DFT results

Calculations on HgAs₂ in #194 (temperature: 600, bands: hse06, doping: 21) with Boltzmann transport at a constant relaxation time (r2SCAN's bands fitted to HSE06's, with spin-orbit coupling) yield a thermopower at 600 K for electron doping of 10²¹ cm⁻³ within the constant scattering time approximation of -74 uV/K, a conductivity effective mass m*c at 600 K for an electron concentration of 10²¹ cm⁻³ of 0.27 m_0, a Nv*K* (n-type, n = 10²¹ cm⁻³, T = 600 K) of 10.0, an n-type PF_max (600 K, τ = 10 fs) of 66.1 μW/(cm K²), an n-type PF_max (best axis, 600 K, τ = 10 fs) of 76.5 μW/(cm K²) and an n-type power factor anisotropy at 600 K (best-axis peak over worst-axis value at the same doping) of 1.7.